Within HSE06, In<sub>3</sub>O<sub>6</sub>Sc [R-3, #148] is found to have a volume of the unit cell (hexagonal axes, 60 atoms) of 770.1 Å³ and a volume per atom of 12.83 Å³.

Within r2SCAN+SOC, YAl2 [Fd-3m] is found to have a volume of the unit cell of 484.4 Å³ and a number of atoms in the cell of 24.

Within r2SCAN+rVV10, rhenium pentabromide (ReBr<sub>5</sub>) [P-1, #2] is found to have a volume of the unit cell of 340.8 Å³, a number of atoms in the cell of 12 and a volume per atom of 28.40 Å³.

Ba<sub>2</sub>CuZn [R3m, #160] was studied in rev-vdW-DF2, where its volume of the unit cell (hexagonal axes) equals 444.5 Å³, its number of atoms in the cell equals 12 and its volume per atom equals 37.04 Å³.